DFT results

We ran r2SCAN+rVV10 on Si2Te3 (No. 162) and found that its L* (CIELAB colour) is 71, its a* (CIELAB colour) is -1, its b* coordinate in CIELAB colour space is -5 and its CIELAB chroma C* is 5.

We ran r2SCAN on SrPdGa (No. 62) and found that its L* (CIELAB colour) is 80, its a* (CIELAB colour) is -3, its b* coordinate in CIELAB colour space is 9 and its CIELAB chroma C* is 9.

We ran r2SCAN on Sr4InO5 (No. 79) and found that its L* (CIELAB colour) is 42, its a* (CIELAB colour) is -1, its b* coordinate in CIELAB colour space is -8 and its CIELAB chroma C* is 8.

We ran r2SCAN on Ni3Ge2 (No. 62) and found that its L* (CIELAB colour) is 77, its a* (CIELAB colour) is 2, its b* coordinate in CIELAB colour space is 10 and its CIELAB chroma C* is 10.

When Y4SnGeTe2 (No. 119) is calculated with r2SCAN+rVV10, the L* (CIELAB colour) is 68, the a* (CIELAB colour) is 0.00, the b* coordinate in CIELAB colour space is 0.00 and the CIELAB chroma C* is 1.

We ran r2SCAN on Hf2FeZn (No. 123) and found that its L* (CIELAB colour) is 75, its a* (CIELAB colour) is 1, its b* coordinate in CIELAB colour space is -1 and its CIELAB chroma C* is 1.

When Zr12AgAl3 (No. 123) is calculated with r2SCAN, the L* (CIELAB colour) is 80, the a* (CIELAB colour) is 0.00, the b* coordinate in CIELAB colour space is 1 and the CIELAB chroma C* is 1.

We ran r2SCAN on ZrTiAg4 (P4/mmm) and found that its L* (CIELAB colour) is 78, its a* (CIELAB colour) is -1, its b* coordinate in CIELAB colour space is 9 and its CIELAB chroma C* is 9.

When La6BiP2Te3 (No. 12) is calculated with r2SCAN+rVV10, the L* (CIELAB colour) is 59, the a* (CIELAB colour) is -1, the b* coordinate in CIELAB colour space is -6 and the CIELAB chroma C* is 6.

We ran r2SCAN on Y3NiPt2 (P21/m) and found that its L* (CIELAB colour) is 77, its a* (CIELAB colour) is 1, its b* coordinate in CIELAB colour space is 3 and its CIELAB chroma C* is 3.

We ran r2SCAN on Pd12Sn3Ge (P4/mmm) and found that its L* (CIELAB colour) is 86, its a* (CIELAB colour) is 0.00, its b* coordinate in CIELAB colour space is 3 and its CIELAB chroma C* is 3.

When CaRhSi (No. 14) is calculated with r2SCAN, the L* (CIELAB colour) is 74, the a* (CIELAB colour) is 5, the b* coordinate in CIELAB colour space is -2 and the CIELAB chroma C* is 5.